According to r2SCAN+rVV10, the (11-1) surface plane of Cu2HgSeSiTe3 in #8 (a half-occupied layer of Hg termination above Se and, on the other side, a half-occupied layer of Hg termination above Te) has an average surface energy of the two slab faces of 0.48 J/m² and an average tensile surface stress (τ_11 + τ_22)/2 of -0.2 N/m. At the r2SCAN+rVV10 level, the (101) surface plane of AgCuGaInTe4 in #82 (Ag termination above Te and, on the other side, Te termination above In) shows an average surface energy of the two slab faces of 0.49 J/m² and an average tensile surface stress (τ_11 + τ_22)/2 of 0.1 N/m.